DFT results

[r²SCAN+rVV10] KLuMnSe3 in Cmcm: magnetic moment = 0.00 μB/formula unit
[r²SCAN] CaGePd5 in No. 123: magnetic moment = 0.00 μB/formula unit
[r²SCAN] BaCu2O2 in No. 122: magnetic moment = 0.00 μB/formula unit
[r²SCAN+rVV10] CrF4O2V in No. 1: magnetic moment = 0.00 μB/formula unit
[r²SCANh] K12S30Ti11W in No. 1 (remark: the magnetic order is undecided): magnetic moment = 2.00 μB/formula unit
[r²SCAN] CeHfNi2 in Amm2: magnetic moment = 0.00 μB/formula unit
[r²SCAN] Sr2AgInP2H2 in Pccm: magnetic moment = 0.00 μB/formula unit
[GGA-PBEsol] Au4Co3Sc2 in No. 69 (remark: another spin order may be lower): magnetic moment = 3.54 μB/formula unit
[r²SCAN+rVV10] Mg2S3Zn in No. 36: magnetic moment = 0.00 μB/formula unit
[r²SCAN] FeNbSe4 in No. 10 (remark: another spin order may be lower): magnetic moment = 2.11 μB/formula unit
[r²SCAN] Sc5ZrN6 in C2/m: magnetic moment = 0.00 μB/formula unit
[r²SCAN] Fe2OSe2Sr in No. 59: magnetic moment = 0.00 μB/formula unit
[HSE] CaN5OTa3 in No. 1: magnetic moment = 0.00 μB/formula unit
[r²SCAN] Sr2Mn7F18 in P-1 (remark: another spin order may be lower): magnetic moment = 5.00 μB/formula unit
[r²SCAN] BaO5Sn2 in No. 55: magnetic moment = 0.00 μB/formula unit
[GGA-PBEsol] CaGaTiZn in No. 216 (remark: another spin order may be lower): magnetic moment = 0.91 μB/formula unit